Calculated properties

| crystal | symmetry | system | method | remark | result |
|---|---|---|---|---|---|
| Cr₂S₅Sn₂ | Pc | - | r2SCAN+rVV10 | - | density 4.52 g/cm³; energy above competing phases 39 meV/atom; cohesive energy 4.09 eV/atom |
| C₁₃H₆Cl₂N₃O₂ | P2₁/c | under biaxial strain of -1.5% in the (001) plane | N12-SX | - | calculated band gap 1.16 eV |
| Ac₂FeN₃ | Immm | - | r²SCAN | - | hole mass (along c) 0.78 m_e; hole mass (along a) 1.3 m_e; hole mass (along b) 2.9 m_e |
| Mg₂Pt₄Si₃ | Cmce | - | r²SCAN | - | calculated band gap with spin-orbit coupling 0.00 eV |
| NdHg (100) (Pm-3m)/Ca₂Al₂O₅ (110) (Ima2) interface | - | - | r2SCAN+rVV10 with HSE06 band edges | this method failed a lab check: a barrier's change between two metals on one substrate; 4f levels left out | electron barrier 1.08 eV; hole barrier 4.20 eV |
| O₃SeSr | P2₁/c | missing strontium atom, at the allowed chemical potentials that minimize its formation energy | r2SCAN+rVV10 with HSE06 band edges | - | formation energy with Fermi level in mid gap 0.12 eV |
| BaPtSr₂ | Cmcm | - | r2SCAN+rVV10 | - | shear modulus 10.1 GPa; Young's modulus 25.8 GPa; Poisson ratio 0.28; density 5.34 g/cm³; hydrostatic bulk modulus 18.8 GPa; universal anisotropy index 0.44 |
| NbFe4Si2 | P42/mnm | - | r²SCAN | - | plasma frequency 3.01 eV; rms Fermi velocity 2.45 ×10⁵ m/s; resistivity times mean free path 15.1 ×10⁻¹⁶ Ω m²; lowest plasma frequency 2.83 eV; highest plasma frequency 3.34 eV; resistivity times mean free path along best axis 11.5 ×10⁻¹⁶ Ω m² |